Computed values

Formula & Space group & Functional & Occupied S 3p band center relative to the valence band maximum [eV] \\
\hline
orthorhombic Rb$_{2}$CrTiS$_{4}$ & Fddd, no. 70 & r2SCAN+rVV10 & -3.25 \\